| formula | symmetry | theory | result |
|---|---|---|---|
| Sr3Pt2Au | Cmmm | r²SCAN | shear modulus G 24.5 GPa; Young modulus 64.0 GPa; transverse contraction ratio 0.30; ρ_calc 9.23 g/cc; bulk modulus −V(∂P/∂V) 54.4 GPa; universal anisotropy index A^U 0.02 |
| CdZn7Ni8O16 | #166 | r²SCAN+U | shear modulus G 82 GPa; Young modulus 216 GPa |